{"formula": "K2CrO4", "sg": "Pnma", "xc": "BLYP", "remark": "it relaxed far from the starting structure; the highest polar mode's", "long-wavelength transverse optical (TO) phonon frequency [cm-1]": 907}
{"formula": "LaMnOTe2", "sg": "C2/m", "xc": "r²SCAN", "remark": "without LO-TO splitting", "highest-frequency Γ mode without LO–TO splitting [cm-1]": 393}
{"formula": "L10 PtV", "case": "biaxial ε∥ = -2%, (001) plane", "xc": "PBEsol", "electronic density of states near the Fermi level (within about 0.2 eV) [states/eV per atom]": 0.660, "mean carrier speed at the Fermi energy [10⁵ m/s]": 4.932, "E_strain [meV per atom]": 19.84, "average of the two in-plane principal stresses (tension taken as positive) [GPa]": -11.97}
{"formula": "ordered Cd0.5Mg0.5S0.5Se0.5", "sg": "P-4m2", "xc": "HISS+SOC", "calculated band gap Eg [eV]": 3.06}
{"formula": "calcium ferrite-type strontium scandate", "case": "strontium vacancy", "xc": "r²SCAN with HSE06 band edges", "spectral width of the emission at T = 300 K (e⁻ capture, initial q = -1) [eV]": 0.67}
{"formula": "CdAmCsPo3", "sg": "Cmcm", "xc": "r²SCAN+rVV10", "DOS at EF [per eV per atom]": 0.43}
{"formula": "InRuLa", "sg": "C2/m", "xc": "r²SCAN", "formation energy [eV per atom]": -0.48}
{"formula": "SnSiSe3", "sg": "P2_1/c", "case": "tin on the selenium site, Wyckoff position 4e (0.51, 0.72, 0.81), at the chemical potential limit most favorable to the defect", "xc": "r²SCAN+rVV10 with HSE06 band edges", "formation energy (charge +2, Fermi level at VBM) [eV]": 1.70, "formation energy (charge +1, Fermi level at VBM) [eV]": 1.45, "formation energy (charge 0, Fermi level at VBM) [eV]": 1.78, "formation energy (charge -1, Fermi level at VBM) [eV]": 2.88, "formation energy (charge -2, Fermi level at VBM) [eV]": 4.02}
{"formula": "InSc2LuN4", "sg": "P4/mmm", "xc": "PET-MAD-S 1.6 (machine-learned potential)", "compression modulus [GPa]": 186}
{"formula": "Mo6Ta", "sg": "R-3", "case": "(11-20) surface plane, 5.9 Å thick", "xc": "r²SCAN", "average nearest-neighbor distance [Å]": 2.606, "distance between the top and bottom atomic planes of the slab [Å]": 4.815, "smallest interatomic separation [Å]": 2.601}
{"formula": "Cr2CeTlO8", "sg": "C2/m", "xc": "r²SCAN+U", "valence-band separation Ev1 − Ev2 within the VBM spin channel [eV]": 2.48, "energy offset to the valence-band maximum of the other spin channel [eV]": 2.48}
{"formula": "PbTcCl6", "sg": "C2/m", "xc": "r²SCAN+rVV10", "electric field gradient Vzz at Pb [×10²¹ V/m²]": -18.8, "EFG asymmetry (Pb)": 0.00, "electric field gradient Vzz at Tc [×10²¹ V/m²]": -2.54, "EFG asymmetry (Tc)": 0.10, "absolute value of eQV_zz/h at the technetium nucleus [MHz]": 7.92, "highest NQR transition frequency for Tc [MHz]": 1.32}